{"compound": "NbS2Br2", "space_group": "C2/m", "method": "r2SCAN+D4", "average in-plane electron effective mass [m₀]": 1.00}